## triclinic EuMo6S8
r²SCAN results
resistivity × MFP, worst axis: 57.4 ×10⁻¹⁶ Ω m²
current spin polarization: -17 %

## SrRh4B [P6/mmm, hexagonal]
r²SCAN results
resistivity × MFP, worst axis: 12.4 ×10⁻¹⁶ Ω m²

## BaMgInSn2 [I-4m2, tetragonal]
r²SCAN results
resistivity × MFP, worst axis: 38.5 ×10⁻¹⁶ Ω m²

## VZnAl2 [I-4m2]
r²SCAN results
resistivity × MFP, worst axis: 19.9 ×10⁻¹⁶ Ω m²
current spin polarization: -94 %

## Y2MgRh5Ge2 [P4/mbm, tetragonal]
r²SCAN results
resistivity × MFP, worst axis: 56.5 ×10⁻¹⁶ Ω m²

## CuScSn2Se5 [Cmc21]
r²SCAN+rVV10 results
resistivity × MFP, worst axis: 90.0 ×10⁻¹⁶ Ω m²

## Ta6NbRu3 [P21/m, monoclinic]
r²SCAN results
resistivity × MFP, worst axis: 18.3 ×10⁻¹⁶ Ω m²

## In2SnSbTe4 [P2/m]
r²SCAN+rVV10 results
resistivity × MFP, worst axis: 24.4 ×10⁻¹⁶ Ω m²

## LaAgAl3 [I4mm, tetragonal]
r²SCAN results
resistivity × MFP, worst axis: 26.0 ×10⁻¹⁶ Ω m²

## MgAu2Ga [P63/mmc, hexagonal]
r²SCAN results
resistivity × MFP, worst axis: 27.4 ×10⁻¹⁶ Ω m²

## MgNb2Ni9 [P4/mmm, tetragonal]
r²SCAN results
resistivity × MFP, worst axis: 68.0 ×10⁻¹⁶ Ω m²

## Ti3Ga4 [I4/mmm]
r²SCAN results
resistivity × MFP, worst axis: 18.1 ×10⁻¹⁶ Ω m²

## PdAu2Sn6 [C2/m]
r²SCAN results
resistivity × MFP, worst axis: 23.6 ×10⁻¹⁶ Ω m²

## Mn4ZnAlC2 [P-6m2]
r²SCAN results
resistivity × MFP, worst axis: 28.0 ×10⁻¹⁶ Ω m²

## CuSnAs2 [I-42d, tetragonal]
r²SCAN results
resistivity × MFP, worst axis: 16.4 ×10⁻¹⁶ Ω m²

## Zr3NiIrCuAl3 [P-6, hexagonal]
r²SCAN results
resistivity × MFP, worst axis: 228 ×10⁻¹⁶ Ω m²

## FeAl2B2 [P4/mbm]
r²SCAN results
resistivity × MFP, worst axis: 18.3 ×10⁻¹⁶ Ω m²

## Y2Al [Pnma, orthorhombic]
r²SCAN results
resistivity × MFP, worst axis: 31.9 ×10⁻¹⁶ Ω m²

## Fe3IrSi4 [R3]
r²SCAN results
resistivity × MFP, worst axis: 29.6 ×10⁻¹⁶ Ω m²

## Ni3Sn2 [Pnma]
r²SCAN results
resistivity × MFP, worst axis: 19.8 ×10⁻¹⁶ Ω m²

## Ca2Pt3AgGe4 [P-4m2, tetragonal]
r²SCAN results
resistivity × MFP, worst axis: 44.4 ×10⁻¹⁶ Ω m²

## Sr2Cu4AuAs3 [P-4m2]
r²SCAN results
resistivity × MFP, worst axis: 84.0 ×10⁻¹⁶ Ω m²

## SrRhInSn [R3m, rhombohedral]
r²SCAN results
resistivity × MFP, worst axis: 19.2 ×10⁻¹⁶ Ω m²

## CuAg4Ga2 [Cmmm, orthorhombic]
r²SCAN results
resistivity × MFP, worst axis: 21.8 ×10⁻¹⁶ Ω m²

## Ti4Au3Al2 [C2/m, monoclinic]
r²SCAN results
resistivity × MFP, worst axis: 31.8 ×10⁻¹⁶ Ω m²

## ordered YNi2In0.5Ga1.5 [P-4m2, tetragonal]
r²SCAN results
resistivity × MFP, worst axis: 17.1 ×10⁻¹⁶ Ω m²

## Mg7Ga3 [C2/m, monoclinic]
r²SCAN results
resistivity × MFP, worst axis: 14.2 ×10⁻¹⁶ Ω m²

## Sr2Ir4Ga3Ge [P-4m2, tetragonal]
r²SCAN results
resistivity × MFP, worst axis: 37.1 ×10⁻¹⁶ Ω m²

## SmMn6Sn6 [P6/mmm]
r²SCAN results
resistivity × MFP, worst axis: 28.3 ×10⁻¹⁶ Ω m²
current spin polarization: 34 %

## YbSc2Bi [Cmcm, orthorhombic]
r²SCAN+rVV10 results
resistivity × MFP, worst axis: 172 ×10⁻¹⁶ Ω m²

## Ga3Al13 [Amm2]
r²SCAN results
resistivity × MFP, worst axis: 6.83 ×10⁻¹⁶ Ω m²

## Mg6In2Ga [C2/m, monoclinic]
r²SCAN results
resistivity × MFP, worst axis: 14.2 ×10⁻¹⁶ Ω m²